Calculated properties

Calculations on K2MnI5 in I4mm with r2SCAN+U+rVV10 yield an E$_{hull}$ of 105 meV per atom, a total DOS at the Fermi energy of 0.06 per eV per atom, a Sommerfeld constant without mass enhancement of 1.12 mJ/(mol K²), a ρ of 3.82 g/cm³ and a spin-orbit-corrected formation energy per atom of -1.055 eV/atom. Calculations on Cu4 Ni5 in I4/mmm with PBEsol+DMFT yield a γ$_{el}$ of 45.828 mJ/(mol K²). Calculations on F6 Mg1 Mn1 Na2 in P2$_{1}$/c with a learned potential, harmonic, at constant volume, on a structure that the potential relaxed and DFT didn't yield a harmonic phonon heat capacity at 298 K calculated with a machine-learned potential of 215 J/(mol K). With r2SCAN+U, we obtain for Cu2 F8 Tl1 Zr1 in C2/m an E$_{hull}$ of 127 meV per atom, a total DOS at the Fermi energy of 0.39 per eV per atom, a Sommerfeld constant without mass enhancement of 11.0 mJ/(mol K²), a ρ of 4.92 g/cm³ and a spin-orbit-corrected formation energy per atom of -2.608 eV/atom. Calculations on Ni3 W1 in Pmmn with r2SCAN yield an E$_{hull}$ of 0.0 meV per atom, a crystal binding energy relative to isolated atoms of 5.55 eV/atom, a total DOS at the Fermi energy of 0.63 per eV per atom, a Sommerfeld constant without mass enhancement of 5.96 mJ/(mol K²), a ρ of 12.91 g/cm³ and a spin-orbit-corrected formation energy per atom of -0.062 eV/atom. Calculations on Au3 C2 O8 in P2$_{1}$/c with r2SCAN yield a C$_{v}$(50 K) of 53 J/(mol K), a C$_{v}$(100 K) of 107 J/(mol K), a C$_{v}$(200 K) of 174 J/(mol K), a C$_{v}$(298 K) of 214 J/(mol K), a C$_{v}$(600 K) of 277 J/(mol K) and a C$_{v}$(1000 K) of 303 J/(mol K). With r2SCAN, we obtain for RhAgZn4 in C2/m an E$_{hull}$ of 82 meV per atom, a crystal binding energy relative to isolated atoms of 2.56 eV/atom, a total DOS at the Fermi energy of 0.29 per eV per atom, a Sommerfeld constant without mass enhancement of 4.02 mJ/(mol K²) and a ρ of 9.17 g/cm³. With PBEsol+DMFT, we obtain for C1 Fe2 in I4/mcm a γ$_{el}$ of 41.40 mJ/(mol K²). With r2SCAN, we obtain for Ag2 Ba8 P1 in C2/m an E$_{hull}$ of 26 meV per atom, a crystal binding energy relative to isolated atoms of 2.66 eV/atom, a total DOS at the Fermi energy of 0.70 per eV per atom, a Sommerfeld constant without mass enhancement of 18.0 mJ/(mol K²) and a ρ of 3.91 g/cm³. Calculations on rock-salt YAs with PET-OMAD-S (machine-learned potential) yield an average linear CTE at 300 K of 8.437 ppm/°C, a mean Gruneisen parameter ⟨γ⟩ (300 K) of 1.286, a C$_{P}$(T = 300 K) of 48.04 J/(mol K) and an absolute entropy at 298.15 K of 68.72 J/(mol K). Calculations on La8 N5 in C2/m with r2SCAN yield an E$_{hull}$ of 57 meV per atom, a crystal binding energy relative to isolated atoms of 5.40 eV/atom, a total DOS at the Fermi energy of 0.63 per eV per atom, a Sommerfeld constant without mass enhancement of 19.2 mJ/(mol K²) and a ρ of 6.55 g/cm³. With r2SCAN, we obtain for In1 Nb1 Rh2 in P4/mmm an E$_{hull}$ of 28 meV per atom, a crystal binding energy relative to isolated atoms of 5.42 eV/atom, a total DOS at the Fermi energy of 0.58 per eV per atom, a Sommerfeld constant without mass enhancement of 5.44 mJ/(mol K²) and a ρ of 10.67 g/cm³. With PBEsol+DMFT, we obtain for L10 NiPt in P4/mmm a γ$_{el}$ of 13.638 mJ/(mol K²). In experiments on Pt0.5Ni0.5 (alloy, disordered fcc, Fm-3m), the Sommerfeld coefficient is 12.81 mJ/(mol K²) (polycrystal, disordered, low-temperature specific heat). Calculations on Ba2 O6 Sc1 Ta1 in C2/m with PBEsol yield a lowest zone-center optical phonon frequency (negative if imaginary) of 85.61 cm^-1, an average linear CTE at 300 K of 7.590 ppm/°C, a mean Gruneisen parameter ⟨γ⟩ (300 K) of 1.503, a C$_{P}$(T = 300 K) of 207.2 J/(mol K) and an absolute entropy at 298.15 K of 238.6 J/(mol K). With r2SCAN, we obtain for Ag1 Hf5 Sn3 in P6$_{3}$/mcm an E$_{hull}$ of 28 meV per atom, a crystal binding energy relative to isolated atoms of 5.30 eV/atom, a total DOS at the Fermi energy of 0.62 per eV per atom, a Sommerfeld constant without mass enhancement of 13.05 mJ/(mol K²), a ρ of 11.91 g/cm³ and a spin-orbit-corrected formation energy per atom of -0.359 eV/atom. With r2SCAN, we obtain for Ir1 Sc1 Sn1 in F$\bar{4}$3m a lowest zone-center optical phonon frequency (negative if imaginary) of 130.8 cm^-1, an average linear CTE at 300 K of 8.787 ppm/°C, a mean Gruneisen parameter ⟨γ⟩ (300 K) of 1.744, a C$_{P}$(T = 300 K) of 74.97 J/(mol K) and an absolute entropy at 298.15 K of 116.16 J/(mol K). Calculations on glassy SiCaON (36.6 at.% Si, 2.8 at.% Ca, 29.7 at.% O and 30.9 at.% N) with r2SCAN+rVV10 (remark: a learned potential made the glass) yield a S$_{vib}$(300 K) of 1.44 k_B per atom and a zero-point vibrational energy of 106 meV per atom. Calculations on LuRuIn5 in P4/mmm with PBEsol+DMFT yield a γ$_{el}$ of 6.937 mJ/(mol K²). With r2SCAN+rVV10, we obtain for Ag1 Ba1 Cl5 Cu1 in C2/c an E$_{hull}$ of 65 meV per atom, a crystal binding energy relative to isolated atoms of 3.55 eV/atom, a total DOS at the Fermi energy of 0.25 per eV per atom, a Sommerfeld constant without mass enhancement of 4.80 mJ/(mol K²) and a ρ of 3.90 g/cm³. With r2SCAN+U, we obtain for Ge2 Mg1 Ni1 O6 in C2/c a vibrational entropy S$_{vib}$ at T = 50 K of 8 J/(mol K), a vibrational entropy S$_{vib}$ at T = 100 K of 38 J/(mol K), a vibrational entropy S$_{vib}$ at T = 200 K of 110 J/(mol K), a vibrational entropy S$_{vib}$ at T = 298 K of 175 J/(mol K), a vibrational entropy S$_{vib}$ at T = 600 K of 320 J/(mol K) and a vibrational entropy S$_{vib}$ at T = 1000 K of 439 J/(mol K). With r2SCAN, we obtain for Ir1 Mn1 Ru1 Ta1 in F$\bar{4}$3m an E$_{hull}$ of 0.0 meV per atom, a crystal binding energy relative to isolated atoms of 6.71 eV/atom, a total DOS at the Fermi energy of 0.12 per eV per atom, a Sommerfeld constant without mass enhancement of 1.12 mJ/(mol K²), a ρ of 14.64 g/cm³ and a spin-orbit-corrected formation energy per atom of -0.562 eV/atom. With r2SCAN, we obtain for NiRuGaAl in F-43m an E$_{hull}$ of 56 meV per atom, a crystal binding energy relative to isolated atoms of 4.88 eV/atom, a total DOS at the Fermi energy of 0.42 per eV per atom, a Sommerfeld constant without mass enhancement of 3.92 mJ/(mol K²) and a ρ of 8.44 g/cm³. Calculations on Ba1 Ca1 Cu1 Te3 in Cmcm with r2SCAN+rVV10 yield an E$_{hull}$ of 70 meV per atom, a crystal binding energy relative to isolated atoms of 3.98 eV/atom, a total DOS at the Fermi energy of 0.53 per eV per atom, a Sommerfeld constant without mass enhancement of 7.56 mJ/(mol K²), a ρ of 5.53 g/cm³ and a spin-orbit-corrected formation energy per atom of -1.304 eV/atom. Calculations on Eu2 F8 K1 in C2/m with r2SCAN yield an E$_{hull}$ of 12 meV per atom, a crystal binding energy relative to isolated atoms of 4.58 eV/atom, a total DOS at the Fermi energy of 0.82 per eV per atom, a Sommerfeld constant without mass enhancement of 21.2 mJ/(mol K²) and a ρ of 5.16 g/cm³.